Simulation summary

NiRh2Sn4 (R-3m) by r²SCAN => interband ε2 (0.5 eV) 56, interband ε2 (0.75 eV) 55, interband ε2 (1 eV) 29, interband ε2 (1.25 eV) 17, interband ε2 (1.5 eV) 16, interband ε2 (2 eV) 15